Li4GdSbO6 (space group C2) was studied in r2SCAN shifted to the HSE06 gap, where its 589 nm index of refraction with vibration direction nearly normal to (001) equals 1.81, its n(589 nm) at 5° from the a axis equals 1.85 and its refractive index along the b axis at 589 nm equals 1.87. Within r2SCAN+rVV10, cubic Lu₂SnS₄ (space group Fd3̄m) is found to have a calculated VBM–CBM gap of 1.5 eV. Within r2SCAN + SOC, electron transport in monoclinic Ba₂SnOF₆ (space group Cc) is found to have a Seebeck coefficient at 600 K and a carrier concentration of 1e+18 cm⁻³ of -539 μV K⁻¹, a Seebeck coefficient at 600 K and a carrier concentration of 1e+19 cm⁻³ of -342 μV K⁻¹, a Seebeck coefficient at 600 K and a carrier concentration of 1e+20 cm⁻³ of -160 μV K⁻¹ and a Seebeck coefficient at 600 K and a carrier concentration of 1e+21 cm⁻³ of -49 μV K⁻¹. Ca4PdO6 (space group R-3c) was studied in LDA (remark: doubtful: it includes the strain energy of another functional's geometry), where its formation enthalpy equals -2.9 eV atom⁻¹. Within r2SCAN, hexagonal Ce₃Ni₁₃B₂ (space group P6/mmm) is found to have a per-atom electron population of the occupied B(2p) states of 2.6 and a barycentre of the filled part of the B 2p band referenced to the Fermi energy of -4.42 eV. Within r2SCAN, trigonal IrCu₆Zn₁₀ (space group P3̄1m) is found to have a width of the energy range where the principal components of Re ε differ in sign of 0.00 eV and an average interband ε₂ between 800 and 2500 nm of 57. Within HSE06, monoclinic MgLi₂SiS₂Se₂ (space group C2) is found to have a volume of 22 Å3/atom. rhombohedral PZT 60/40 (space group R3m) was studied in HSE06, where its calculated VBM–CBM gap equals 3.9 eV.